Calculated properties

MgZr2Ti (space group P4/mmm) | EAM (force field) | unit cell volume (Z = 1) 84.60 Å³
Mo2 S8 Ta1 W1 (space group Pmm2, no. 25) | GFN1-xTB (tight binding) | unit-cell volume (Z = 1) 205.5 Å³
Ga2 S1 Se1 (space group P6̄m2, no. 187) | rev-vdW-DF2 | unit cell volume 187.0 Å³ | number of formula units Z 2
Au1 Cu1 Ni2 Sn4 (space group P3̄m1, no. 164) | DFT (PBEsol) | conventional cell volume 146.5 Å³ | number of atoms in the cell 8
RuNi2Si6 (space group I4/mmm) | SevenNet-l3i5 (machine-learned potential) | unit-cell volume 250.5 Å³ | number of formula units Z 2
Ca3 N2 (space group P3̄m1, no. 164) | r2SCAN meta-GGA | cell volume (Z = 1) 85.50 Å³ | volume per atom 17.10 Å³
Ge2 Mn2 Zr1 (space group I4/mmm, no. 139) | r2SCAN meta-GGA | cell volume 156.5 Å³ | number of formula units Z 2
Ge3 Zr5 (space group P6₃/mcm, no. 193) | r²SCAN+rVV10 | unit cell volume (Z = 2) 315.2 Å³
In6AlN2As5 (space group Cm) | DFT (PBEsol) | conventional cell volume 647.1 Å³ | number of formula units Z 2
ScIrPdB2 (space group I-4m2) | r2SCAN meta-GGA | unit-cell volume 122.3 Å³ | number of formula units Z 2
Al1 Ce1 Si2 (space group P3̄m1, no. 164) | r2SCAN meta-GGA | unit cell volume (Z = 2) 166.7 Å³
Co4 Ru1 Si10 (space group I4/mmm, no. 139) | DFT (PBE) | unit cell volume (30 atoms) 397.7 Å³
Ba2Sc2Au2Te3Se3 (space group Pm) | r2SCAN meta-GGA | volume of the unit cell (12 atoms) 348.9 Å³
Mg2NiMn3O8 (space group C2/m) | r2SCAN meta-GGA | unit-cell volume 292.9 Å³ | number of formula units Z 2 | volume per atom 10.46 Å³
CsScTe2 (space group R3m) | vdW-DF3-opt1 | cell volume V (hexagonal axes, Z = 3) 416.4 Å³ | volume per atom 34.70 Å³
Ba1 F2 Fe2 O7 P2 (space group Pmmn, no. 59) | r²SCAN+U | unit cell volume (28 atoms) 374.9 Å³
Mg2ZnAs2 (space group Ibam) | TM | unit cell volume 383.5 Å³ | number of atoms in the cell 20 | volume per atom 19.18 Å³
Cs2 I6 Si1 (space group Fm3̄m, no. 225) | r²SCAN+rVV10 | unit cell volume (Z = 4) 1466 Å³ | volume per atom 40.72 Å³
Sn3 Zn1 Zr5 (space group Pnma, no. 62) | r2SCAN meta-GGA | cell volume (Z = 4) 794.5 Å³
Cd1 Hf1 Li2 Mg1 O5 (space group C2, no. 5) | r2SCAN meta-GGA | unit cell volume (Z = 4) 424.4 Å³
La1 Li1 O7 Ta2 (space group I4̄m2, no. 119) | PET-OMat-S (machine-learned potential) | conventional cell volume 307.4 Å³ | number of atoms in the cell 22
Au1 Ca1 In4 Ir1 Sr1 (space group P1, no. 1) | DFT (PBEsol) | cell volume 372.6 Å³ | number of formula units Z 2 | volume per atom 23.28 Å³
Ge3 Si5 Y4 (space group C2, no. 5) | DFT (PBEsol) | volume of the conventional unit cell 470.6 Å³ | number of atoms in the cell 24 | volume per atom 19.61 Å³
As2AlN3 (space group R3) | PET-OMat-S (machine-learned potential) | cell volume V (hexagonal axes) 490.0 Å³ | number of atoms in the cell 36